First-principles data

Formula; Symmetry; Theory; Remark; Ratio of bulk to shear moduli (K/G); Longitudinal elastic wave velocity (vl) [km/s]; Transverse elastic wave velocity vt [km/s]; Average speed of sound [km/s]; Debye temperature θD [K]; Amorphous limit of the lattice thermal conductivity [W m-1 K-1]; lab value
YBiO2S; P3m1; r2SCAN; -; 2.09; 5.21; 2.82; 3.14; 361; 0.90; -
YZnAl; Pnma, #62; r2SCAN; metallic, and in good metals electrons carry most of the heat; 1.31; 5.57; 3.43; 3.78; 412; 0.93; -
Na2SiO2(OH)2·4H2O; P-1, #2; r²SCAN+rVV10; -; 3.01; 5.56; 2.67; 3.00; 427; 1.4; -
Pd2CuZn; Fm-3m, #225; r2SCAN; metallic, and in good metals electrons carry most of the heat; 2.74; 4.90; 2.43; 2.72; 340; 0.96; -
CaNi2Ga; R-3m, #166; r2SCAN; -; 1.99; 5.27; 2.89; 3.22; 386; 1.0; -
2H-NbSe2; P63/mmc, #194; r²SCAN+rVV10; metallic, and in good metals electrons carry most of the heat; 1.65; 3.60; 2.08; 2.31; 245; 0.55; Debye temperature = 210 K
Cs2CaMgAs2; P-4m2, #115; r²SCAN+rVV10; -; 1.71; 3.35; 1.92; 2.13; 198; 0.39; -
PrV2Al20; Fd-3m, #227; r2SCAN; metallic, and in good metals electrons carry most of the heat; 1.56; 7.32; 4.30; 4.77; 558; 1.4; -